Simulation summary

Formula & Symmetry & Theory & Result \\
\hline
GeMg3O4 & R-3m & DFT (PBEsol) & unit cell volume (hexagonal axes, Z = 3) 246.6 Å³ \\
tetragonal MgAg$_2$SiS$_4$ & I$\bar{4}$2m, tetragonal & HSE06 hybrid DFT & unit cell volume (16 atoms) 348.6 Å³ \\
body-centered cubic Li & - & DFT-LDA & unit cell volume 37.02 Å³; number of atoms in the cell 2; volume per atom 18.51 Å³ \\
trigonal TiBr$_2$ & P$\bar{3}$m1, trigonal & r²SCAN+rVV10 & unit cell volume (Z = 1) 77.88 Å³ \\
monoclinic ZrSi$_2$O$_6$ & C2/c, monoclinic & r²SCAN+rVV10 & unit cell volume (Z = 4) 457.2 Å³ \\
orthorhombic Na$_3$AlP$_2$ & Ibam, orthorhombic & r2SCAN meta-GGA & unit cell volume (24 atoms) 535.4 Å³; volume per atom 22.31 Å³ \\
tetragonal KAgH$_3$ & I4/mmm, tetragonal & PET-MAD-S 1.6 (machine-learned potential) & unit cell volume 267.9 Å³; number of atoms in the cell 20 \\
cubic CoGa$_2$ & Fm$\bar{3}$m, cubic & DFT-LDA & unit cell volume (Z = 4) 168.7 Å³ \\
Fe7Co & Im-3m & LAK & unit cell volume (16 atoms) 199.0 Å³; volume per atom 12.44 Å³ \\
NiAs-type SnCu & - & PET-OMAD-S (machine-learned potential) & unit cell volume (Z = 2) 72.99 Å³; volume per atom 18.25 Å³ \\
hexagonal Ba$_5$Nb$_3$O$_{13}$ & P6$_3$/m, hexagonal & r2SCAN meta-GGA & unit cell volume (Z = 2) 809.8 Å³; volume per atom 19.28 Å³ \\
orthorhombic Ru$_{11}$Ni & Pmm2, orthorhombic & GFN1-xTB (tight binding) & unit cell volume (12 atoms) 167.5 Å³; volume per atom 13.96 Å³ \\
monoclinic TiSn$_2$Se$_6$ & C2/m, monoclinic & vdW-DF-cx & unit cell volume (Z = 2) 436.8 Å³ \\
cubic TiPt$_2$Al & Fm$\bar{3}$m, cubic & HSE06 hybrid DFT & unit cell volume 242.2 Å³; number of formula units Z 4; volume per atom 15.14 Å³ \\
tetragonal Ti$_5$Co$_8$Ir$_2$In$_5$ & I4/m, tetragonal & r2SCAN meta-GGA & unit cell volume 578.4 Å³; number of atoms in the cell 40; volume per atom 14.46 Å³ \\
monoclinic In$_5$AlN$_6$ & Cm, monoclinic & SevenNet-l3i5 (machine-learned potential) & unit cell volume (24 atoms) 362.3 Å³ \\
trigonal AgAl$_4$ & P$\bar{3}$m1, trigonal & DFT (PBEsol) & unit cell volume 81.55 Å³; number of atoms in the cell 5 \\
KTlMnCl6 & R3 & r²SCAN+U & unit cell volume (hexagonal axes, Z = 3) 752.5 Å³; volume per atom 27.87 Å³ \\
AgBSe2 & C2/c & DFT (PBEsol) & unit cell volume 289.9 Å³; number of formula units Z 4; volume per atom 18.12 Å³ \\
Rb6CdBr8F32 & P222 & r²SCAN+rVV10 & unit cell volume 855.9 Å³; number of atoms in the cell 47 \\
monoclinic Ga$_2$GeSiO$_7$ & Cm, monoclinic & DFT (PBEsol) & unit cell volume 238.9 Å³; number of atoms in the cell 22 \\
monoclinic AsSeBr & P2$_1$/m, monoclinic & r²SCAN+D3(BJ) & unit cell volume 159.8 Å³; number of atoms in the cell 6 \\
monoclinic MgCd$_4$Zn$_3$O$_8$ & Pm, monoclinic & DFT-LDA & unit cell volume 212.4 Å³; number of formula units Z 1 \\
tetragonal CuAl & P4/mmm, tetragonal & r2SCAN meta-GGA & unit cell volume (2 atoms) 25.89 Å³ \\
tetragonal Pd$_2$CuSn & P4/mmm, tetragonal & r2SCAN meta-GGA & unit cell volume (4 atoms) 61.42 Å³; volume per atom 15.36 Å³ \\
TiMoN2 & P-3m1 & optB86b-vdW & unit cell volume 39.09 Å³; number of atoms in the cell 4 \\
tetragonal Cu$_2$Al & I4$_1$/amd, tetragonal & DFT (PBEsol) & unit cell volume 295.0 Å³; number of atoms in the cell 24 \\
rhombohedral BaGe$_2$NbN$_5$ & R3m, rhombohedral & r2SCAN meta-GGA & unit cell volume (hexagonal axes) 731.7 Å³; number of atoms in the cell 54; volume per atom 13.55 Å³ \\
monoclinic AlIn$_2$GaN$_4$ & Pm, monoclinic & revPBE & unit cell volume 110.7 Å³; number of atoms in the cell 8 \\
ZnGa2SiN4 & I-42m & r²SCAN-L & unit cell volume (Z = 2) 173.8 Å³ \\
orthorhombic Li$_2$CdI$_4$ & Cmmm, orthorhombic & r2SCAN meta-GGA & unit cell volume 445.8 Å³; number of atoms in the cell 14 \\
cubic Mn$_2$CoRu & F$\bar{4}$3m, cubic & r2SCAN meta-GGA & unit cell volume (16 atoms) 210.9 Å³ \\